DFT results

compound	symmetry	case	functional	average electron effective mass [m0]
CuAgIn2S2Se2	P1	-	TASK	0.14
MgZnSnO4	Imma	-	DFT-r2SCAN	0.28
Sr2LaTaO6	C2/m	-1% biaxial strain in the (001) plane	DFT-r2SCAN	0.78
RbHgRhCl6	P312	-	r²SCAN+rVV10	7.30